Calculated properties

Calculations on PtNi₅ (space group #65) with r²SCAN yield an energy above hull of 8 meV/atom, a cohesive energy of 4.88 eV/atom, a states at Fermi level of 1.22 per eV per atom, an unenhanced Sommerfeld coefficient of 17.28 mJ/(mol K²), a density of 11.82 g/cm³ and a formation energy with spin-orbit coupling of -0.050 eV/atom.